Simulation summary

Mn2PuGdAs2O2 (P4mm)
functional: DFT (r2SCAN)
Gd 5d projected DOS at the Fermi level (states/eV per Gd atom): 0.007
Gd 4f projected DOS at the Fermi level (states/eV per Gd atom): 0.011
Pu 6d projected DOS at the Fermi level (states/eV per Pu atom): 0.031
Pu 5f projected DOS at the Fermi level (states/eV per Pu atom): 1.11
Mn 3d projected DOS at the Fermi level (states/eV per Mn atom): 0.020
As 4s projected DOS at the Fermi level (states/eV per As atom): 0.00

La2Ta3Ge4 (P21/c)
functional: DFT (r2SCAN)
La 5d projected DOS at the Fermi level (states/eV per La atom): 0.53
La 4f projected DOS at the Fermi level (states/eV per La atom): 0.078
Ta 5d projected DOS at the Fermi level (states/eV per Ta atom): 0.96
Ge 4s projected DOS at the Fermi level (states/eV per Ge atom): 0.011
Ge 4p projected DOS at the Fermi level (states/eV per Ge atom): 0.13

strontium lanthanum antimonide (SrLa5Sb6) (C2/m)
functional: r2SCAN+rVV10
Sr 4d projected DOS at the Fermi level (states/eV per Sr atom): 0.19
La 5d projected DOS at the Fermi level (states/eV per La atom): 0.16
La 4f projected DOS at the Fermi level (states/eV per La atom): 0.088
Sb 5s projected DOS at the Fermi level (states/eV per Sb atom): 0.002
Sb 5p projected DOS at the Fermi level (states/eV per Sb atom): 0.60

BaSr2Mg3 intermetallic (P4/mmm)
functional: DFT (r2SCAN)
Ba 5d projected DOS at the Fermi level (states/eV per Ba atom): 1.09
Sr 4d projected DOS at the Fermi level (states/eV per Sr atom): 0.99

CsCl-type zirconium cobalt
functional: DFT (r2SCAN)
Zr 4d projected DOS at the Fermi level (states/eV per Zr atom): 0.65
Co 3d projected DOS at the Fermi level (states/eV per Co atom): 0.19

Y2AgAu2 intermetallic (P4/mbm)
functional: DFT (r2SCAN)
Y 4d projected DOS at the Fermi level (states/eV per Y atom): 1.09
Ag 4d projected DOS at the Fermi level (states/eV per Ag atom): 0.038
Au 5d projected DOS at the Fermi level (states/eV per Au atom): 0.063

TiAu2Zn2 intermetallic (Cmcm)
functional: DFT (r2SCAN)
Ti 3d projected DOS at the Fermi level (states/eV per Ti atom): 1.42
Au 5d projected DOS at the Fermi level (states/eV per Au atom): 0.097
Zn 3d projected DOS at the Fermi level (states/eV per Zn atom): 0.007

ordered W0.375Mo0.625 (Cmmm)
functional: DFT (r2SCAN)
W 5d projected DOS at the Fermi level (states/eV per W atom): 0.31
Mo 4d projected DOS at the Fermi level (states/eV per Mo atom): 0.46

scandium iridium indium silicide (Sc2Ir5InSi2) (P4/mbm)
functional: DFT (r2SCAN)
Sc 3d projected DOS at the Fermi level (states/eV per Sc atom): 0.29
Ir 5d projected DOS at the Fermi level (states/eV per Ir atom): 0.22
In 5s projected DOS at the Fermi level (states/eV per In atom): 0.036
In 5p projected DOS at the Fermi level (states/eV per In atom): 0.094
Si 3p projected DOS at the Fermi level (states/eV per Si atom): 0.12

Fe4Ir3Pd intermetallic (Pmmm)
functional: DFT (r2SCAN)
Fe 3d projected DOS at the Fermi level (states/eV per Fe atom): 0.44
Ir 5d projected DOS at the Fermi level (states/eV per Ir atom): 0.39
Pd 4d projected DOS at the Fermi level (states/eV per Pd atom): 0.20

niobium selenide (Nb7Se12) (C2/m)
functional: r2SCAN+rVV10
Nb 4d projected DOS at the Fermi level (states/eV per Nb atom): 0.98
Se 4p projected DOS at the Fermi level (states/eV per Se atom): 0.16

Fe3Si (Fm-3m)
functional: DFT (r2SCAN)
Fe 3d projected DOS at the Fermi level (states/eV per Fe atom): 0.76
Si 3p projected DOS at the Fermi level (states/eV per Si atom): 0.21